Task: estimate the r2SCAN+rVV10 result for Rb3NpSe4 (space group P2/c).
Answer: net magnetization 0.0 μB per atom